r2SCAN meta-GGA predicts that YHfRh (Pnma) has a unscreened plasma energy of free electrons of 2.48 eV, a least unscreened plasma energy over polarisations of 2.07 eV, a lowest plasmon of 13.63 eV, a sunlight absorbed by an opaque piece of 49 %, a daylight through a 10 nm film of 31 % and a width of hyperbolic range of 0.00 eV. r2SCAN meta-GGA gives Ag2 Cu1 Zn6 (Cmmm) a unscreened plasma energy of free electrons of 7.63 eV, a least unscreened plasma energy over polarisations of 7.11 eV, a lowest plasmon of 11.06 eV, a plasmonic quality −ε1/ε2 at 633 nm of 1.1, a sunlight absorbed by an opaque piece of 20 % and a daylight through a 10 nm film of 24 %. r2SCAN meta-GGA gives Cu4 In6 Y1 (I-42m) a unscreened plasma energy of free electrons of 4.32 eV, a least unscreened plasma energy over polarisations of 3.83 eV, a lowest plasmon of 11.86 eV, a plasmonic quality −ε1/ε2 at 633 nm of 0.38, a sunlight absorbed by an opaque piece of 31 % and a daylight through a 10 nm film of 13 %. r2SCAN meta-GGA predicts that Ga9 Sc1 Zr2 (P4/mmm) has a unscreened plasma energy of free electrons of 6.44 eV, a lowest plasmon of 15.00 eV, a plasmonic quality −ε1/ε2 at 633 nm of 0.10, a sunlight absorbed by an opaque piece of 31 %, a daylight through a 10 nm film of 17 % and a width of hyperbolic range of 0.00 eV. r2SCAN meta-GGA gives Ni5Sn7 (I4mm) a unscreened plasma energy of free electrons of 3.81 eV, a least unscreened plasma energy over polarisations of 3.56 eV, a lowest plasmon of 15.02 eV, a plasmonic quality −ε1/ε2 at 633 nm of 0.04, a sunlight absorbed by an opaque piece of 40 % and a daylight through a 10 nm film of 23 %. r2SCAN meta-GGA gives Au1 Co1 Ta1 (I4mm) a unscreened plasma energy of free electrons of 1.60 eV, a lowest plasmon of 13.28 eV, a sunlight absorbed by an opaque piece of 46 %, a daylight through a 10 nm film of 13 % and a mean interband ε2 from 800 to 2500 nm of 21. r2SCAN meta-GGA gives Ga1 Ti2 W1 (P4/mmm) a unscreened plasma energy of free electrons of 4.21 eV, a least unscreened plasma energy over polarisations of 3.53 eV, a lowest plasmon of 19.47 eV, a sunlight absorbed by an opaque piece of 46 %, a daylight through a 10 nm film of 19 % and a width of hyperbolic range of 0.00 eV. r2SCAN meta-GGA gives Ag1 Ge1 Mg1 Pd1 (F-43m) a unscreened plasma energy of free electrons of 6.21 eV, a lowest plasmon of 12.69 eV, a sunlight absorbed by an opaque piece of 39 %, a daylight through a 10 nm film of 26 % and a mean interband ε2 from 800 to 2500 nm of 19.